Formula & Symmetry & Theory & Result \\
\hline
ordered Si$_{0.5}$Sn$_{0.5}$ & Imm2 & PBEsol & cell volume (8 atoms) 226.2 Å³ \\
perovskite sodium magnesium hydride & - & HSE06+D3 & conventional cell volume (20 atoms) 209.2 Å³ \\
MoPt & Pmma & PBEsol & cell volume V (Z = 2) 59.48 Å³; volume per atom 14.87 Å³ \\
KCaCrF6 & P-31c & r2SCAN+U & conventional cell volume 298.1 Å³; number of atoms in the cell 18 \\
Cu$_2$CdSiSTe$_2$Se & Cm & r2SCAN & conventional cell volume 387.1 Å³; number of atoms in the cell 16; volume per atom 24.20 Å³ \\
GdGeO & C2/m & r2SCAN & unit-cell volume 219.6 Å³; number of formula units Z 4 \\
PbCN$_2$ (lead carbodiimide) & P6$_3$/mmc & r2SCAN & unit cell volume 139.4 Å³; number of atoms in the cell 8 \\
YAgS$_2$ & P2/m & r2SCAN & cell volume V 186.9 Å³; number of atoms in the cell 8 \\
SrMgCu$_2$Zn$_2$ & P-3m1 & r2SCAN-L & unit cell volume 116.3 Å³; number of formula units Z 1 \\
PdCo2Si6 & P-3m1 & PBEsol & conventional cell volume (9 atoms) 121.5 Å³ \\
ZrNi5B2 & Immm & PBEsol & cell volume V 165.2 Å³; number of atoms in the cell 16; volume per atom 10.33 Å³ \\
Eu$_2$O$_2$S & P-3m1 & MACE-MPA-0 (machine-learned potential) & cell volume (5 atoms) 91.02 Å³; volume per atom 18.20 Å³ \\
Sr$_3$VBiO$_8$ & R3m & r2SCAN & unit cell volume (hexagonal axes, Z = 3) 606.0 Å³ \\
MgV2O6 & Pnma & r2SCAN & unit cell volume 386.3 Å³; number of formula units Z 4 \\
HfZr$_2$SiO$_8$ & Pmm2 & SevenNet-0 (machine-learned potential) & cell volume 130.6 Å³; number of formula units Z 1 \\
CuS (cupric sulfide) & P4$_2$/mmc & PBE & volume of the conventional unit cell (Z = 2) 73.12 Å³; volume per atom 18.28 Å³ \\